Computed values

Experimentally, Lu2Si2O7 (C2/m) has a refractive index of 1.74 (Ce-doped). According to HSE06, of the electrons alone, at long wavelengths, thortveitite-type Lu₂Si₂O₇ has a birefringence Δn of 0.055 and a real part of the refractive index of 1.723. At the r2SCAN, of the electrons alone, at long wavelengths level, ScAl₃N₄ [Cm, monoclinic] shows a birefringence Δn of 0.051 and a real part of the refractive index of 2.193. According to r2SCAN, of the electrons alone, at long wavelengths, Na₄LiAgAl₂F₁₂ [R3, rhombohedral] has a birefringence Δn of 0.007 and a real part of the refractive index of 1.416.